Calculated properties

| Compound | Symmetry | System | Functional | Result |
|---|---|---|---|---|
| triclinic C14H10N4O6Zn | P-1 | - | r2SCAN+rVV10 | formation energy from the elements -0.37 eV per atom |
| (001)-oriented monoclinic NiPS surface | P21/c | 10.9 Å thick | PBEsol+DMFT | long-time d-shell moment in the paramagnet (maximum over sites) 0.152 μ_B; instantaneous d-shell moment (maximum over sites) 1.064 μ_B; m*/m_band 1.251 |